Simulation summary

compound  symmetry  theory  remark  result
IrAsS  Pca21  r²SCAN + SOC  -  undoped carriers of each sign (900 K) 9.5e+15 per cm³
InSb₃S₆  P2₁/m, #11  r²SCAN + SOC  The undoped crystal's own electrons and holes change the coefficient by 10 μV/K or more up to 10¹⁸ per cm³ at 900 K, and the second set's often at heavier doping and lower temperature too. Those values hang on the gap, and on giving electrons and holes the same relaxation time. r2SCAN usually makes a gap too narrow. HSE06 gives these bands a gap of 1.73 eV  undoped carriers of each sign (900 K) 7.8e+16 per cm³
TaSiAs  P4/nmm  r²SCAN + SOC  The undoped crystal's own electrons and holes change the coefficient by 10 μV/K or more up to 10²¹ per cm³ at 300 K, up to 10²¹ at 600 K and up to 10²¹ at 900 K, and the second set's often at heavier doping and lower temperature too. Those values hang on the overlap, and on giving electrons and holes the same relaxation time. r2SCAN can close a real gap. HSE06 gives these bands no gap  undoped carriers of each sign (300 K) 6e+20 per cm³; undoped carriers of each sign (600 K) 7.7e+20 per cm³; undoped carriers of each sign (900 K) 9.8e+20 per cm³
K₂Au₂P₂Se₆  C2/m, #12  r²SCAN + SOC  The undoped crystal's own electrons and holes change the coefficient by 10 μV/K or more up to 10¹⁸ per cm³ at 900 K, and the second set's often at heavier doping and lower temperature too. Those values hang on the gap, and on giving electrons and holes the same relaxation time. r2SCAN usually makes a gap too narrow. HSE06 gives these bands a gap of 1.74 eV  undoped carriers of each sign (600 K) 5.6e+14 per cm³; undoped carriers of each sign (900 K) 6.2e+16 per cm³